With DFT (r2SCAN), we obtain for La2RuAlO6 (P4/mmm) (remark: another spin order may be lower) a net magnetic moment per formula unit of 1.00 μB.
Calculations on alpha-CuGaO2 with r²SCAN+rVV10 yield a net magnetic moment per formula unit of 0.00 μB.
With r²SCAN+rVV10, we obtain for InTe (P2/m) a magnetic moment of 0.00 μB/formula unit.
Calculations on Mn2GaCrO6 (P1) with r²SCAN+U yield a magnetic moment of 0.00 μB/formula unit.